DFT results

r2SCAN run on I₂InNa (R-3m) finished: volume of the unit cell (hexagonal axes, 12 atoms) = 459.6 Å³